DFT results

CsRbCu2TiSnO6 [#11]
functional: r2SCAN+rVV10
volume of the conventional unit cell: 433.2 Å³
number of formula units Z: 2

Na2MnVO4 [#7]
functional: r2SCAN
volume of the unit cell: 222.7 Å³
number of atoms in the cell: 16
volume per atom: 13.92 Å³

AcW4Mo2N9 [#63]
functional: r2SCAN
volume of the conventional unit cell (64 atoms): 794.2 Å³
volume per atom: 12.41 Å³

Sr2TlGa3P4 [#8]
functional: HSE06
unit cell volume: 473.0 Å³
number of atoms in the cell: 20
volume per atom: 23.65 Å³

Be2SnSiAs4 [#82]
functional: r2SCAN
unit cell volume: 329.4 Å³
number of formula units Z: 2
volume per atom: 20.59 Å³

SrCoPdO6 [#149]
functional: PBEsol
volume of the conventional unit cell: 115.8 Å³
number of formula units Z: 1
volume per atom: 12.87 Å³

InGa2AlO6 [#12]
functional: PBEsol
volume of the conventional unit cell: 442.0 Å³
number of formula units Z: 4

YSn2 [#65]
functional: r2SCAN
unit cell volume (Z = 4): 316.2 Å³

Cs3VCl6 [#14]
functional: PBE
unit cell volume (Z = 2): 721.6 Å³

KTe3O6F [R-3]
functional: r2SCAN+rVV10
cell volume (hexagonal axes): 1055 Å³
number of formula units Z: 6
volume per atom: 15.99 Å³

Bi4Sb2Te9 [#8]
functional: PBE+D3(BJ)
cell volume (Z = 2): 988.7 Å³
volume per atom: 32.96 Å³

WCoNi [Imm2]
functional: r2SCAN
conventional cell volume (6 atoms): 73.56 Å³

BaFeN2 [#64]
functional: r2SCAN
unit cell volume: 505.6 Å³
number of formula units Z: 8

Hf8AlGa3S2 [P1]
functional: PET-OMAD-S (machine-learned potential)
unit cell volume: 258.4 Å³
number of atoms in the cell: 14

ScAu2Al [#194]
functional: r2SCAN
cell volume V (8 atoms): 146.3 Å³
volume per atom: 18.29 Å³

In8PAs7 [#121]
functional: MACE-MPA-0 (machine-learned potential)
cell volume: 936.7 Å³
number of formula units Z: 2

Ta2Ni3Si Laves phase
functional: PBEsol
unit cell volume (Z = 2): 151.6 Å³
volume per atom: 12.63 Å³

CoRh2Ge4 [#12]
functional: r2SCAN
unit cell volume (14 atoms): 224.7 Å³

W2TaMoP4 [#187]
functional: MACE-MPA-0 (machine-learned potential)
cell volume V: 231.8 Å³
number of atoms in the cell: 16

Tl4In2TeSe4 [#36]
functional: HSE06+D3
conventional cell volume: 1335 Å³
number of formula units Z: 4

Li7MnN4 [P42/nmc]
functional: r2SCAN
unit cell volume: 213.8 Å³
number of atoms in the cell: 24

CaLaAlGeTe2 [#166]
functional: r2SCAN+rVV10
cell volume (hexagonal axes, Z = 6): 1087 Å³
volume per atom: 30.20 Å³

CsCl-type LaCd
functional: PBEsol
unit-cell volume (2 atoms): 57.62 Å³

PdCuCoSn [P3m1]
functional: vdW-DF-C09
unit-cell volume: 63.80 Å³
number of atoms in the cell: 4

Nd2FeAlO6 [#11]
functional: r2SCAN+U
cell volume V (20 atoms): 226.8 Å³

Er2YbS4 [#62]
functional: r2SCAN
unit-cell volume: 634.2 Å³
number of atoms in the cell: 28
volume per atom: 22.65 Å³

rock-salt YbSe [Fm-3m]
functional: r2SCAN
volume of the unit cell (8 atoms): 197.5 Å³
volume per atom: 24.69 Å³

SrI2 [#225]
functional: r2SCAN
unit cell volume: 520.1 Å³
number of atoms in the cell: 12

SrAlSn [#186]
functional: r2SCAN
cell volume V: 177.1 Å³
number of atoms in the cell: 6
volume per atom: 29.52 Å³

KLi2F3 [#71]
functional: AM05
unit-cell volume (12 atoms): 141.6 Å³

Ba2PTaO6 [#225]
functional: PBE
volume of the conventional unit cell (40 atoms): 560.1 Å³

39R-SiC
functional: PBEsol
volume of the conventional unit cell (hexagonal axes): 805.7 Å³
number of atoms in the cell: 78